DFT results

Formula; Space group; System; Method; Adsorption energy of H2O by HSE06+D4 [eV]
Sc2Ga4O9; C2/m; (100) surface; the study of adsorption in HSE06+D4 (starting from r²SCAN's structures); -0.72